First-principles data

1. monoclinic ZnAu₂F₈ [No. 14], missing Zn atom (VZn), defect formation energy minimized over growth conditions: r²SCAN with HSE06 band edges (remark: further charges may be stable) ΔHf (EF = E_VBM + Eg/2) 1.74 eV
2. trigonal GaGeAsS [No. 156]: r²SCAN + spin-orbit coupling (remark: The undoped crystal's own electrons and holes change the coefficient by 10 μV/K or more up to 10¹⁸ per cm³ at 900 K, and the second set's often at heavier doping and lower temperature too. Those values hang on the gap, and on giving electrons and holes the same relaxation time. r2SCAN usually makes a gap too narrow. HSE06 gives these bands a gap of 1.50 eV) intrinsic electrical conductivity in the a direction divided by the relaxation time at 600 K 0.00011 ×10¹⁸ per Ω m s, intrinsic electrical conductivity in the a direction divided by the relaxation time at 900 K 0.0085 ×10¹⁸ per Ω m s, relaxation-time-normalized electrical conductivity of the undoped crystal parallel to the c axis at 600 K 0.00023 ×10¹⁸ per Ω m s, relaxation-time-normalized electrical conductivity of the undoped crystal parallel to the c axis at 900 K 0.017 ×10¹⁸ per Ω m s
3. cubic ZnBe₃Te₄ [No. 215], missing Zn atom (VZn), defect formation energy minimized over growth conditions: r²SCAN with HSE06 band edges (remark: further charges may be stable) formation energy in the +1 charge state with the Fermi level at the valence band maximum 1.96 eV, formation energy in the 0 charge state with the Fermi level at the valence band maximum 1.89 eV, formation energy in the -1 charge state with the Fermi level at the valence band maximum 2.07 eV, formation energy in the -2 charge state with the Fermi level at the valence band maximum 2.97 eV
4. triclinic C₁₅H₂₄N₂O₄ [No. 1]: HSE calculated energy gap 5.13 eV
5. orthorhombic Ti₅ReMo₂ [No. 25]: BLYP (remark: doubtful: it includes the strain energy of another functional's geometry) mixing energy relative to Ti₅Mo₃ and Ti₅Re₃ in the Pmm2 structure -0.919 meV atom⁻¹
6. ZrNi deposited on 4H-SiC(0001): r²SCAN specific interface energy γi 1.27 J/m^2
7. monoclinic Y₃ScS₆ [No. 11], calculated at 600 K: r²SCAN median mean free path of heat carriers 14 nm, median vg (heat carriers) 2.9 km/s, median τ of heat-carrying phonons 4.8 ps
8. orthorhombic ZrPdPt₇ [No. 42]: GGA-PBEsol isotropic aggregate VP 4.515 km/s, shear sound speed (polycrystalline) 2.222 km/s, Debye characteristic temperature from elastic data 298.8 K
9. (010) monoclinic RbInP surface [No. 12], 8.3 Å thick film: optPBE-vdW (remark: doubtful: it includes the strain energy of another functional's geometry) surface energy 0.54 J/m^2
10. tetragonal Ag₂AlBSe₄ [No. 82], H interstitial defect (Hᵢ): r²SCAN with HSE06 band edges transition level (+/-) above Ev 0.90 eV, transition level (+/-) below Ec 1.47 eV
11. OsSb₂(010) on a MoSe₂(0001) substrate: r²SCAN+rVV10 ideal work of separation 0.356 J/m^2, minimum interfacial distance 3.51 angstrom, interfacial dipole -0.0923 eV
12. Y₀.₆Zr₀.₄O₁.₇ deposited on GaN: dielectric-dependent PBE0 (remark: a learned potential made the glass) calculated insulator band gap 5.832 eV
13. Ti2CoMg [F-43m], on the lattice of Mn2CoMg: BEEF-vdW density of states within about 0.2 eV of the Fermi energy 1.173 states/eV per atom, average Fermi velocity 1.935 10⁵ m/s, electron spin polarization in an energy window around EF 72.72 %, largest local spin magnetic moment μ_spin 0.780 μB
14. tetragonal SrNiRhSb₂ [No. 129]: r²SCAN compression modulus 91 GPa
15. orthorhombic V₂PdN [No. 59]: r²SCAN orbital-resolved DOS at EF for V 3d (eV⁻¹ per V atom) 1.21, orbital-resolved DOS at EF for Pd 4d (eV⁻¹ per Pd atom) 0.44, orbital-resolved DOS at EF for N 2p (eV⁻¹ per N atom) 0.072
16. tetragonal Ba₂Pt₄Sn₃Bi [No. 115]: r²SCAN theoretical density 10.8 g/cm^3
17. rhombohedral MgWO₃(TeO₃) [No. 146]: r²SCAN+rVV10 compression modulus 47 GPa
18. rhombohedral Sc₃HfPd₄ [No. 166]: r²SCAN (remark: metallic, and in good metals electrons carry most of the heat) bulk modulus divided by modulus of rigidity 3.13, P-wave velocity VP 4.58 km/s, transverse sound velocity 2.17 km/s, average elastic wave velocity vm 2.44 km/s, Debye temperature (ΘD) 277 K, κ_min 0.72 W m⁻¹ K⁻¹
19. monoclinic SrV₂TeO₈ [No. 12]: r²SCAN E(VB) − E(VB−1) 1.50 eV
20. monoclinic Zr₃Pd₄Sb₄ [No. 6]: r²SCAN atomic volume 21.0 Å³/atom
21. monoclinic Ba₂B₄Se₁₃ [No. 14], substitutional As impurity at the Se site (AsSe), Wyckoff 4e, fractional coordinates (0.04, 0.15, 0.84), defect formation energy minimized over allowed chemical potentials: r²SCAN with HSE06 band edges ΔHf (EF = E_VBM + Eg/2) 0.96 eV
22. ZnPdF₆(011̄2) on a c-BN(110) substrate: r²SCAN+rVV10 ideal work of separation 1.54 J/m^2, minimum interfacial distance 1.41 angstrom, interfacial dipole 0.96 eV
23. FePuF6 [P-1]: r²SCAN+U calculated energy gap 0.00 eV
24. C12H15N5O3 [P-1]: HSE calculated minimum direct band gap 4.02 eV, calculated band gap with SOC 3.96 eV